Computed values

Crystal	Space group	System	Method	Lattice thermal conductivity κ_L of an individual 100 nm crystallite along the a axis [W m⁻¹ K⁻¹]	Intragranular κ_lat along the b axis (grain size 100 nm) [W m⁻¹ K⁻¹]	c-axis lattice thermal conductivity of a single 100 nm grain [W m⁻¹ K⁻¹]
magnesium iron chromium oxide (MgFe3Cr8O16)	P-4m2, No. 115	temperature: 600 K	r2SCAN+U	5.0	5.0	4.9
strontium technetium oxide (Sr2TcO4)	I4/mmm, No. 139	temperature: 300 K	r2SCAN	4.5	4.5	3.6
cesium yttrium cadmium selenide (CsYCdSe3)	Cmcm, No. 63	temperature: 300 K	r2SCAN+rVV10	1.7	0.56	1.2
NiWO4 (nickel(II) tungstate)	C2/m, No. 12	temperature: 300 K	r2SCAN+U	3.5	3.1	3.8